First-principles data

## anhydrous magnesium chloride (MgCl2) in Pnnm
r2SCAN results
density ρ: 2.43 g/cc
cohesive energy of the solid: 3.57 eV atom⁻¹
lab value: MgCl2 (R-3m): density = 2.3 g/cm³ (298 K), cohesive energy = 1032.4 kJ/mol (298 K)

## Cs2 Np1 Sn1 Te4 in P2/m
HSE06 results
calculated bandgap: 0.53 eV

## FeAsO4 in P-1
r2SCAN+U results
energy above hull (E_hull): 0.0 meV per atom
density ρ: 3.92 g/cc
lab value: FeAsO4 (monoclinic, P21/c): density = 4.32 g/cm³ (single crystal, specific gravity)

## B2 Ge1 Mg1 O6 in R-3, 4 GPa
HSE06 results
dilatation ΔV/V: -2.331 %

## layered LiCoO2 in R-3m, +1.2% uniaxial strain along [1-100]
SCAN0 results
calculated bandgap: 5.76 eV

## HfNiRuAl in F-43m
r2SCAN results
ΔH_f: -0.69 eV atom⁻¹

## Cu1 Ti2 Zn6 in Cmmm
r2SCAN results
elastic modulus c11: 205 GPa
elastic modulus c12: 81.3 GPa
elastic modulus c13: 58.5 GPa
elastic modulus c22: 145 GPa
elastic modulus c23: 81.5 GPa
elastic modulus c33: 166 GPa

## Bi6 Ga5 In1 in P3m1, -2% (0001) biaxial strain
PBEsol results
cell volume per atom: 32.0 A^3/atom